Calculated properties

r2SCAN predicts that SnTiZr19Sb12N3 (space group P1, no. 1) has a unit-cell volume of 740.2 Å³ and a number of atoms in the cell of 36.

LDA gives 1T-HfSe2 (space group P-3m1, no. 164) a unit-cell volume of 69.65 Å³ and a number of atoms in the cell of 3.